{"formula": "4H-SiC, doped with 10^20.1 cm⁻³ Al, grown at 2200 °C with anion share 0.8", "xc": "VASP (PBEsol)", "log10 of the hole concentration in cm⁻³": 19.57, "log10 of the compensating charge concentration in cm⁻³": 16.21, "solute supersaturation Δμ [eV]": -0.583}